DFT results

Ba3 Hf2 O5 S2 (space group I4/mmm), at 600 K | r²SCAN | median speed (heat carriers along the best direction): 2.0 km/s | median lifetime (heat carriers along the best direction): 2.9 ps
Al2 Ba1 Se4 (space group Cccm), at 300 K | r2SCAN+rVV10 | median speed (heat carriers along the worst direction): 1.3 km/s | median lifetime (heat carriers along the worst direction): 17 ps
B2 Cu1 O16 S4 (space group P-1), at 300 K | r²SCAN | median speed (heat carriers along the worst direction): 1.5 km/s
Br6 Fe1 Ir1 (space group P-31c), at 600 K | r2SCAN+U+rVV10 | median speed (heat carriers along the best direction): 1.3 km/s | median lifetime (heat carriers along the best direction): 6.4 ps
monoclinic CuF2, at 300 K | r²SCAN | median speed (heat carriers along the worst direction): 1.6 km/s | median lifetime (heat carriers along the worst direction): 5.1 ps
Mg1 P1 Rb1 (space group P4/nmm), at 300 K | r2SCAN+rVV10 | median speed (heat carriers along the best direction): 1.9 km/s | median lifetime (heat carriers along the best direction): 14 ps
Nd2 S5 Sn1 (space group Pbam), at 300 K | r²SCAN | median speed (heat carriers along the worst direction): 1.7 km/s | median lifetime (heat carriers along the worst direction): 7.0 ps
As3 Mn1 S6 Tl1 (space group P31c), at 300 K | r²SCAN | median speed (heat carriers along the worst direction): 0.90 km/s | median lifetime (heat carriers along the worst direction): 14 ps
Au1 I4 K1 O12 (space group P1), at 300 K | r²SCAN | median speed (heat carriers along the worst direction): 0.89 km/s | median lifetime (heat carriers along the worst direction): 6.7 ps
ordered PtSe1.5S0.5 (space group P-3m1), at 300 K | r2SCAN+rVV10 | median speed (heat carriers along the worst direction): 0.67 km/s | median lifetime (heat carriers along the worst direction): 57 ps
Mn1 O3 Rb2 (space group Cmcm), at 300 K | r2SCAN+U | median speed (heat carriers along the worst direction): 1.7 km/s | median lifetime (heat carriers along the worst direction): 3.0 ps
ordered RhTeI0.5Br0.5 (space group Cm), at 600 K | r2SCAN+rVV10 | median speed (heat carriers along the worst direction): 0.62 km/s | median lifetime (heat carriers along the worst direction): 14 ps